First-principles data

formula; symmetry; case; theory; remark; result
polar orthorhombic HfO2; Pca21; F(O)-Mg(Hf) associate; HSE06; -; "pair binding energy (positive means attraction) for F(O)^+1 + Mg(Hf)^-2 ⇌ (F(O)–Mg(Hf))^-1 0.92 eV; pair binding energy (positive means attraction) for F(O)^-1 + Mg(Hf)^-2 ⇌ (F(O)–Mg(Hf))^-3 0.41 eV"
orthorhombic YbGa2Se4; Cccm; -; r²SCAN+rVV10; -; electronic DOS at the Fermi energy 0.20 per eV per atom
YAB (YAl3(BO3)4); -; conduction electrons; HSE06+SOC; -; "Seebeck coefficient α for a doping density of 1e+18/cm³ at 600 K -761 μV/K; Seebeck coefficient α for a doping density of 1e+19/cm³ at 600 K -562 μV/K; Seebeck coefficient α for a doping density of 1e+20/cm³ at 600 K -364 μV/K; Seebeck coefficient α for a doping density of 1e+21/cm³ at 600 K -164 μV/K"
tetragonal RbKIn2Pb2; P4mm; -; r²SCAN; -; formation enthalpy -0.30 eV atom⁻¹
I4/mmm Rb2HgO2(110) on Pnma GeSe(100); -; -; r²SCAN+rVV10; -; "ideal work of separation (W_sep) 0.455 J/m^2; minimum distance across the interface d_min 1.98 Å; interfacial dipole energy -2.49 eV"
rhombohedral Na4BaAs2; R-3m; -; PBEsol; -; mean atomic volume 26.5 Å^3/atom
orthorhombic Ti5Co6Al; Immm; -; r²SCAN; -; "avg. Bader charge (Ti) 1.35 e; avg. Bader charge (Co) -1.36 e; avg. Bader charge (Al) 1.42 e"
triclinic CuGaCl2I2; P1; V(I)^0 (site 2 of 2), 36-atom cell, from the pure elements; PET-OMat-S (machine-learned potential); -; formation energy E_f 2.05 eV
FeRuRhSn; F-43m; -; r²SCAN; -; "unscreened free-electron (Drude) plasma energy 4.08 eV; energy of the lowest plasmon mode 8.88 eV; solar-weighted absorptance of an optically thick sample 47 %; visible transmittance T_vis at a film thickness of 10 nm 16 %; avg. Im ε_inter for λ from 800 to 2500 nm 15"
rhombohedral CdMn3Br8; R-3m; at 300 K; r²SCAN+U+rVV10; -; "50% quantile of the κL-weighted phonon frequency distribution 33 cm⁻¹; 90% quantile of the κL-weighted phonon frequency distribution 78 cm⁻¹"
tetragonal La2PtGa7; P4mm; -; r²SCAN; -; "reflectivity at 450 nm 59 %; reflectivity at 550 nm 59 %; reflectivity at 633 nm 60 %; reflectivity at 650 nm 60 %"
a-Al2O3–Pt3Re interface; -; -; r²SCAN with HSE06 band edges; "a learned potential made the glass; doubtful"; Schottky barrier height for holes 3.111 eV
monoclinic ZrSbSe; C2/m; Pb(Sb), 1 in 10; r²SCAN; -; "unit-cell edge length a 6.823 Å; b-axis lattice constant 13.23 Å; c-axis lattice parameter 3.781 Å; mean dopant-site bond length (CN = 6) 3.041 Å; volume change per atom 0.327 %"
orthorhombic LaNiSn; Pnma; dilute limit of Mg doping; r²SCAN; it replaces Ni; "ΔH_sol at saturation 0.75 eV; misfit volume ΔV 14.2 Å³ per solute atom"
orthorhombic antiperovskite Ca3SiO; Pnma; -; r²SCAN; -; "DOS effective mass md* of the conduction band 0.32 mₑ; conduction band effective density of states Nc at 300 K 4.5e+18 per cm³; CB1–CB2 separation 0.00 eV; effective mass (holes) 0.17 mₑ; density of states effective mass of holes 0.35 mₑ; effective density of states in the valence band at 300 K 5.3e+18 per cm³"
monoclinic Sr2Mg2Zn; C2/c; -; r²SCAN; -; "unscreened free-electron (Drude) plasma energy 3.21 eV; unscreened plasma energy (minimum over polarisation directions) 2.19 eV; energy of the lowest plasmon mode 9.46 eV; plasmonic quality factor −ε1/ε2 at 633 nm 0.89; solar-weighted absorptance of an optically thick sample 30 %; visible transmittance T_vis at a film thickness of 10 nm 39 %"
orthorhombic Ba3Sr; Immm; -; r²SCAN; -; calculated bandgap 0.00 eV
rhombohedral LaIr3; R-3m; -; r²SCAN, corrected for spin-orbit coupling; -; formation enthalpy -0.59 eV atom⁻¹
orthorhombic ZnGaCrO4; Imma; at 300 K; r²SCAN+U; -; "lattice thermal conductivity 28 W m-1 K-1; lattice thermal conductivity κ_pure of isotopically pure material 29 W m-1 K-1; lattice thermal conductivity including grain-boundary scattering (100 nm grains) 11 W m-1 K-1; thermal diffusivity due to phonons 9.5 mm²/s; isochoric heat capacity per unit volume 2.97 MJ/(m³ K); Cv-weighted anharmonic phonon linewidth as % of frequency 0.99"
CaCu2Zn3; P6/mmm; -; r²SCAN; metallic, and in good metals electrons carry most of the heat; "electronic thermal conductivity LσT at 300 K (Wiedemann–Franz) 79 W m-1 K-1; K/G 2.16; longitudinal speed of sound 4.69 km/s; transverse sound velocity 2.51 km/s; average sound velocity 2.81 km/s; θD 331 K; minimum lattice thermal conductivity κ_min 0.85 W m-1 K-1"
RuBr4; Cmmm; -; HSE06; -; calculated bandgap 1.48 eV
monoclinic NiGeSb; P21/c; -; r²SCAN+rVV10; -; "shear modulus G 58 GPa; elastic modulus 148 GPa"
monoclinic Ba2Ag2ThSe5; C2/m; -; HSE06; -; calculated direct gap Eg^dir 1.96 eV
monoclinic BiSe2; C2/m; conduction electrons; r²SCAN+SOC; The undoped crystal's own electrons and holes change the coefficient by 10 μV/K or more up to 10¹⁹ per cm³ at 900 K, and the second set's often at heavier doping and lower temperature too. Those values hang on the gap, and on giving electrons and holes the same relaxation time. r2SCAN usually makes a gap too narrow. HSE06 gives these bands a gap of 0.99 eV; "Seebeck coefficient α for a doping density of 1e+18/cm³ at 900 K -251 μV/K; Seebeck coefficient α for a doping density of 1e+19/cm³ at 900 K -394 μV/K; Seebeck coefficient α for a doping density of 1e+20/cm³ at 900 K -235 μV/K; Seebeck coefficient α for a doping density of 1e+21/cm³ at 900 K -87 μV/K"